intermetallic Pd2NiIn [P4/mmm, tetragonal] by LDA → formation energy -0.31 eV/atom
Sr2PtCu [P63/mmc] by r2SCAN-L → density of states N(E) averaged over approximately E_F ± 0.2 eV 0.692 states/eV per atom
chalcopyrite GaAlAs2, Si_Ga center by r2SCAN with HSE06 band edges (remark: further charges may be stable) → PL band width W(300 K) for hole capture by the -1 state 0.61 eV
intermetallic Y2Fe14Co3 [R-3m, rhombohedral], (11-23) surface by r2SCAN → surface formation energy 2.15 J m⁻²